When BP (zincblende, F-43m) is measured, the electron mass is 0.67 m_e (300 K). At the mBJ level, wurtzite boron phosphide shows an effective mass of electrons of 0.36 m0.
At the HSE06 hybrid DFT level, zinc squarate (I-4) shows a calculated minimum direct band gap of 3.95 eV.
At the DFT (PBE) level, Ge6NiTm2 (Amm2) shows a density of 8.08 g/cc, an energy above the lowest-energy combination of other phases of 10 meV per atom and an electronic DOS g(EF) of 0.23 per eV per atom.
In experiments on Ga2Te5 (I4/m), the density is 5.85 g/cm³ (tetragonal, single crystal, directly measured density). At the r2SCAN meta-GGA level, digallium pentatelluride (I4/m) shows a density of 5.62 g/cc, an energy above the lowest-energy combination of other phases of -10 meV per atom and a cohesive energy per atom of 2.73 eV per atom.